Computed values

| Crystal | Symmetry | Theory | Distance to the convex hull [meV/atom] | E_coh [eV/atom] | Mass per unit volume [g cm⁻³] |
|---|---|---|---|---|---|
| C24H40N2O12 | P-1 | r²SCAN+rVV10 | 150 | 4.55 | 1.41 |
| Ca2CdCl6 | C2/m | r²SCAN+rVV10 | 31 | 3.83 | 2.81 |